* GdCuMg2(BF4)8 in No. 2: r2SCAN+rVV10 calculated energy band gap 0.09 eV
* Zr2Ni2Sb, (100) thin film, thickness: approx. 10 Å, indexing: ordered cell, substitution: Au for outermost Ni: HSE06 calculated energy band gap 0.00 eV
* NbRhCo4 in No. 216: HSE06 calculated energy band gap 0.00 eV
* Sc3NiAl3Si2(10-10) surface in No. 189, film 11.3 angstroms in thickness: vdW-DF2 calculated energy band gap 0.00 eV
* K2Co2PaO6 in P1: HSE06 calculated energy band gap 2.29 eV
* Li2Fe3PtO8 in No. 166: r2SCAN+U calculated energy band gap 0.00 eV
* YNi2GeP in No. 107: HSE06 calculated energy band gap 0.00 eV
* CdCN2 in No. 122, +1.5% equibiaxial strain in (100), other strain components zero: HISS calculated energy band gap 4.40 eV
* Ca2Zn(BO3)2 in No. 12: r2SCAN calculated energy band gap 4.82 eV
* Ca4GeS5 in I4: PBEsol calculated energy band gap 1.85 eV
* K2SrI2Br2 in C2/m: HSE06 calculated energy band gap 4.66 eV
* DyY3S6 in No. 11: HSE06 (remark: 4f levels left out) calculated energy band gap 1.94 eV